| crystal | symmetry | theory | remark | result |
|---|---|---|---|---|
| TmNiGe | P63/mmc | HSE06 | doubtful | unit cell volume 104.8 Å³; number of atoms in the cell 6 |
| HfRh$_{4}$ | I4/m, #87 | r²SCAN | - | unit cell volume 148.8 Å³; number of atoms in the cell 10 |
| V$_{3}$Cd$_{4}$C$_{2}$ | R$\bar{3}$m, #166 | r²SCAN | - | unit cell volume (hexagonal axes, Z = 3) 395.3 Å³ |
| KMnFeSe$_{2}$ | Pmn2$_{1}$, #31 | r²SCAN | - | unit cell volume 227.0 Å³; number of atoms in the cell 10 |
| Nb$_{4}$GaSiC$_{2}$ | P$\bar{6}$m2, #187 | r²SCAN | - | unit cell volume 113.5 Å³; number of formula units Z 1; volume per atom 14.19 Å³ |
| LaZr2Os5Ir | I4mm | r²SCAN | - | unit cell volume 320.6 Å³; number of formula units Z 2 |
| In$_{3}$Ga$_{3}$Sb$_{2}$As$_{4}$ | P3m1, #156 | BLYP | - | unit cell volume 374.3 Å³; number of atoms in the cell 12 |
| YInSc$_{2}$B$_{2}$N$_{6}$ | Cm, #8 | PBEsol | - | unit cell volume (24 atoms) 267.8 Å³ |